Computed values

crystal  space group  system  functional  result
TiIrCoAl  F-43m  -  r²SCAN  average volume per atom 13.4 Å3/atom
V2SiMoC4  P3m1  (0001)-plane biaxial strain: -1.5%, cell clamped out of plane  HSE06  computed bandgap 0.00 eV